DFT results

* Ra2LaSbO6 in Fm-3m: r2SCAN shifted to the HSE06 gap lowest photon energy with direct absorption coefficient α_dir ≥ 10 μm⁻¹ 6.35 eV, direct optical absorption coefficient α at λ = 589 nm 0.00 per μm, ideal PCE at 0.5 μm absorber thickness (direct transitions only) 0.0 %
* AlNbPt2 in P4/mmm: LDA bulk modulus K 243 GPa
* cubic Sc2O3 in Ia-3, oxygen monovacancy neighboring interstitial hydrogen: HSE06 pair binding energy (positive means attraction) for Fermi level at the host's own trapped hole's level -0.35 eV, pair binding energy (positive means attraction) for EF at the CBM 0.01 eV
* LiSc2TaO6 in R3, neutral scandium monovacancy (site 2 of 2), calculated in a cell of 70 atoms: PBEsol calculated largest gap near EF 3.756 eV, calculated occupied-unoccupied gap 0.000 eV
* Ca2Co in Pnma: r2SCAN+rVV10 orbital-resolved DOS at EF for Ca 3d (eV⁻¹ per Ca atom) 0.50, orbital-resolved DOS at EF for Co 3d (eV⁻¹ per Co atom) 0.80
* a-Te52As48: r2SCAN+rVV10 (remark: a learned potential made the glass; its conductivities tend to be high) Cahill-Pohl minimum thermal conductivity at room temperature 0.25 W/(m K), Cahill–Pohl κ_min(T → ∞) 0.26 W/(m K), longitudinal sound velocity 2.24 km s⁻¹, transverse sound velocity vt 1.20 km s⁻¹
* LiCaGaF6 in P-31c: r2SCAN+U, scaled to measurement r2SCAN+U-derived photon energy of Mn(II) emission 2.38 eV
* CdBeTe2 in Pmc2_1: HSE06 calculated minimum direct band gap 2.46 eV, calculated E_gap with SO coupling 2.09 eV, calculated minimum vertical band gap in the presence of SOC 2.23 eV